Calculated properties

Q: What does r2SCAN+rVV10 give for Br2Cl2Te2 (P1)?
A: The total spin moment is 0.00 μB/formula unit.